First-principles data

Compound  Symmetry  System  Method  Remark  Result
Lu2Ti4O11  C2/c  Zr on Lu's site  r2SCAN with HSE06 band edges  further charges may be stable  zero-phonon transition energy for hole capture by the q = 0 defect 4.15 eV; Franck–Condon shift for hole capture at charge 0 0.37 eV; ⟨ħω⟩ (h⁺ capture, initial q = 0) 79 meV; Huang–Rhys factor (lower bound) for hole capture in the 0 charge state 4.6; emission maximum assuming radiative hole capture by a center of charge 0 3.79 eV
tetragonal ZrTi2Co3  P4/mmm, no. 123  -  r²SCAN  -  avg. Im ε_inter for λ from 800 to 2500 nm 24
trigonal Gd2CF2  P-3m1, no. 164  155Gd nuclear gamma resonance (NGR) spectrum  r²SCAN  -  Gd isomer shift relative to the SmPd3 source 0.47 mm/s; quadrupolar coupling constant at the Gd nucleus 2.09 mm/s; main component V_zz of the EFG tensor at Gd 4.74 ×10²¹ V/m²; EFG asymmetry parameter η at the Gd site 0.07
monoclinic Sr2NiSi2  C2/m, no. 12  -  r²SCAN  -  cell volume per atom 23.3 Å³ per atom